Computed values

PBEsol run on ZnPdLa2As2O2 (P-4m2), +2.4% biaxial (110) strain at constant perpendicular cell length finished: lowest q = 0 optical phonon frequency ν_opt (minus sign if imaginary) = 44.78 cm⁻¹